r²SCAN+rVV10 run on Br6CdIn4 (P4/mnc) finished: isochoric specific heat capacity (298 K) = 0.258 J g⁻¹ K⁻¹
r2SCAN run on Al12CaO27Si4 (P-3) finished: isochoric specific heat capacity (298 K) = 0.751 J g⁻¹ K⁻¹
r2SCAN run on CuO4PtZn (Imma) finished: isochoric specific heat capacity (298 K) = 0.341 J g⁻¹ K⁻¹
r2SCAN run on AgGaS2 (Pna21) finished: isochoric specific heat capacity (298 K) = 0.376 J g⁻¹ K⁻¹
r2SCAN run on La2O5Pt2 (P42/m) finished: isochoric specific heat capacity (298 K) = 0.243 J g⁻¹ K⁻¹
r2SCAN run on verneite (Al2Ca3F14Na2) finished: isochoric specific heat capacity (298 K) = 0.887 J g⁻¹ K⁻¹
r²SCAN+rVV10 run on Br5Nb (P-1) finished: isochoric specific heat capacity (298 K) = 0.291 J g⁻¹ K⁻¹
r²SCAN+rVV10 run on ordered Rb0.5K0.5ZnSb (P-3m1) finished: isochoric specific heat capacity (298 K) = 0.291 J g⁻¹ K⁻¹